First-principles data

When CdGdCsSe3 (Cmcm, #63) is calculated with r2SCAN+rVV10, the mean Gd spin magnetic moment including the spin polarization it induces is 7 μB. We ran r2SCAN+U on FeTlK2F6 (P2_1/c, #14) and found that its mean Fe spin magnetic moment including the spin polarization it induces is 5 μB. We ran r2SCAN on FeMnYO5 (Pbam, #55) and found that its mean Mn spin magnetic moment including the spin polarization it induces is 2.83 μB and its mean Fe spin magnetic moment including the spin polarization it induces is 4.82 μB. We ran r2SCAN on CaMnO2 (P4/mmm) and found that its mean Mn spin magnetic moment including the spin polarization it induces is 4.92 μB. We ran r2SCAN on MnMoZr (Imma, #74) and found that its mean Mn spin magnetic moment including the spin polarization it induces is 1.69 μB. When MoAl2Ba3O8 (P-3m1, #164) is calculated with r2SCAN+U, the mean Mo spin magnetic moment including the spin polarization it induces is 2 μB. We ran r2SCAN on V2CSb (R-3m, #166) (remark: The state that began with all its spins parallel has lost its moments, and lies 23 meV per spin above this order in r2SCAN, which is far less than parallel spins do in the model. So its spins don't follow the model, and none of these values can be relied on) and found that its mean V spin magnetic moment including the spin polarization it induces is 0.79 μB. We ran r2SCAN+U on MoDySr2O6 (P2_1/c, #14) and found that its mean Mo spin magnetic moment including the spin polarization it induces is 1 μB.